Q: What does r2SCAN+rVV10 give for a PtSe₂(0001)/ScNi₂(111) stack, coincidence cell 2?
A: The work of separation is 3.45 J/m², the shortest distance across is 2.24 Å and the contact potential is 1.16 eV.

Q: What does r2SCAN meta-GGA give for a (101̄1)-oriented surface of D024 ZrPt₃ (outermost layer ZrPt, subsurface ZrPt₃ and, on the other side, outermost layer 2 Pt, subsurface ZrPt₃)?
A: The mean surface energy is 2.21 J/m² and the mean tensile surface stress averaged over directions is 3.2 N/m.